Calculated properties

r²SCAN predicts that ZrCuSi in P63/mmc, hexagonal has a formation energy of -0.68 eV per atom.